NaCl-type SrSe by r²SCAN -> electronic dielectric constant 4.69; vs measured: electronic permittivity 4.8 (rock-salt)
rhombohedral RhPtCu<sub>2</sub> [R-3m, rhombohedral] by r2SCAN + spin-orbit coupling -> net spin magnetization 0.10 T
tetragonal RbAuF<sub>4</sub> [I4/mcm, tetragonal] by r²SCAN -> r2SCAN band gap before spin-orbit correction 3.04 eV
triclinic NaAg<sub>2</sub>CuCl<sub>6</sub> [P1, triclinic] by r2SCAN shifted to the HSE06 gap -> calculated absorption onset relative to the band gap 0.15 eV, lowest photon energy with direct absorption coefficient α<sub>dir</sub> ≥ 10 μm⁻¹ 1.14 eV, coefficient of direct absorption for 589 nm light 17 per μm, ideal solar cell efficiency η (thickness L = 0.5 μm, direct absorption) 27.1 %
trigonal Cr<sub>3</sub>NiSb<sub>4</sub> [P-3m1, trigonal] by r²SCAN -> shortest Ni–Sb bond length 2.67 angstrom, shortest Cr–Ni bond length 2.70 angstrom, shortest Cr–Sb bond length 2.75 angstrom
tetragonal SrPd<sub>2</sub>GaAl [P4/nmm, tetragonal] by r²SCAN -> ε<sub>2</sub>^inter(3 eV) 3.6, ε<sub>2</sub>^inter(5 eV) 4.2
GeSiO4 [I41md], +1% uniaxial strain along [110] by PBE0 -> calculated minimum vertical band gap 5.978 eV
Ba2Ag3SnSb4 [P-4m2] by r2SCAN+rVV10 -> plasma frequency 4.33 eV, rms Fermi velocity ⟨v_F²⟩^(1/2) 9.50 ×10⁵ m/s, ρλ 26.9 ×10⁻¹⁶ Ω m², minimum plasma energy ħω_p 0.78 eV, max. plasma freq. 5.27 eV, ρ × λ (best axis) 18.4 ×10⁻¹⁶ Ω m²
P42/mnm MoO2(101) on Pbam PbZrO3(011) by r2SCAN+rVV10 with HSE06 band edges (remark: this method failed a lab check: a barrier's change between two metals on one substrate) -> Φ<sub>Bn</sub> 0.27 eV, Φ<sub>Bp</sub> 3.27 eV
UP2S6 [P42/m] by r2SCAN+rVV10 -> shortest P–S bond length 2.01 angstrom, shortest U–S bond length 2.75 angstrom
Sr2SiO4 [I4/mmm] by GGA-PBEsol -> volume per atom 11.9 A^3/atom
hexagonal NaSiBO<sub>4</sub> [P6<sub>3</sub>, hexagonal] by r2SCAN shifted to the HSE06 gap -> n<sub>o</sub>(589 nm) 1.58, refractive index at 589 nm for light polarized along c 1.57; vs measured: NaSiBO4 (isometric): refractive index 1.572 (at 589 nm)